DFT results

* InSb2Se3 (No. 164): HSE06 calculated band gap with spin-orbit coupling 0.05 eV
* Ir3Zn2Ga2 (R-3m): r2SCAN calculated band gap with spin-orbit coupling 0.00 eV